Formula & Space group & Case & Method & Binding energy of a single interstitial Be atom [eV] & Volume change on inserting one Be atom [Å^3] & Change in total magnetization of the cell upon insertion of one Be atom [Bohr magnetons] \\
\hline
tetragonal intermetallic ScRhAl$_{5}$ & P4/mmm, no. 123 & Be in an interstitial position (Be$_\text{i}$) & DFT (r2SCAN) & -1.11 & 0.6 & 0.00 \\